Simulation summary

CaN4 in Pnma by DFT-r2SCAN => density 2.52 g/cm³, energy relative to the most stable decomposition products 92 meV per atom, cohesive energy E_c 4.55 eV per atom
C1 Co1 Tb1 in P4_2/mmc, tetragonal by DFT-r2SCAN => density 8.29 g/cm³, energy relative to the most stable decomposition products -31 meV per atom, density of states at the Fermi level 0.22 per eV per atom
Cu1 Se1 Si1 in P-3m1, trigonal by r²SCAN+rVV10 => density 4.79 g/cm³, energy relative to the most stable decomposition products 192 meV per atom, cohesive energy E_c 3.98 eV per atom, density of states at the Fermi level 0.15 per eV per atom
melt-quenched amorphous Si24.3Al8.2Ca3.2O64.2 by r²SCAN+rVV10 (remark: a learned potential made the glass) => density 2.515 g/cm³, Young's modulus of elasticity 76.904 GPa, average coordination number of the cations 4.232, mean bond length 1.764 Å, E_form -3.048 eV per atom
Ca12 H4 O20 Si3 in P-42_1c, tetragonal by DFT-PBEsol => density 3.18 g/cm³
amorphous La17Ta13Bi12Te58 oxide by r²SCAN+rVV10 (remark: a learned potential made the glass) => density 6.297 g/cm³, Young's modulus of elasticity 52.259 GPa, average coordination number of the cations 4.930, mean bond length 2.155 Å, E_form -1.872 eV per atom
ordered In0.5Al0.5N in Pmm2, orthorhombic by DFT-r2SCAN => density 5.510 g/cm³, mean distance to the closest neighbouring atom 1.992 Å, lattice parameter a 3.298 Å, length of lattice vector b 3.298 Å, cell parameter along the c axis 14.11 Å, average distance from the N site to its 4 nearest neighbors 2.031 Å
Ca2 O6 Pb1 Zr1 in P2_1/c, monoclinic by DFT-r2SCAN => density 5.94 g/cm³, energy relative to the most stable decomposition products 13 meV per atom, cohesive energy E_c 5.74 eV per atom
6H-perovskite Ba3NiIr2O9 by r²SCAN+U => density 8.10 g/cm³
La3Co4Si2B2Br in I-4m2 by DFT-r2SCAN => density 6.21 g/cm³, energy relative to the most stable decomposition products 40 meV per atom, cohesive energy E_c 5.19 eV per atom, density of states at the Fermi level 0.49 per eV per atom
Nd2ScNO3 in I4mm by DFT-PBEsol => density 6.803 g/cm³, mean distance to the closest neighbouring atom 2.083 Å, lattice parameter a 3.933 Å, cell parameter along the c axis 12.48 Å, average distance from the Sc site to its 6 nearest neighbors 2.066 Å
In1 Nb4 Se3 Ta4 in P4mm, tetragonal by optB88-vdW => density 10.51 g/cm³, energy relative to the most stable decomposition products 45 meV per atom, density of states at the Fermi level 0.75 per eV per atom
Co1 Ta2 in I4/mcm, tetragonal by DFT-r2SCAN => density 15.23 g/cm³, energy relative to the most stable decomposition products -39 meV per atom, cohesive energy E_c 7.06 eV per atom, density of states at the Fermi level 0.80 per eV per atom
As1 Au1 K2 S4 in P2_1/m, monoclinic by r²SCAN+rVV10 => density 3.79 g/cm³, energy relative to the most stable decomposition products -7 meV per atom, cohesive energy E_c 3.38 eV per atom
perovskite CaTcO3 by DFT-r2SCAN => density 5.33 g/cm³, energy relative to the most stable decomposition products -55 meV per atom, cohesive energy E_c 5.80 eV per atom
As7 Cl1 Cu24 Po1 S31 in Cm, monoclinic by r²SCANh => density 4.63 g/cm³, energy relative to the most stable decomposition products 11 meV per atom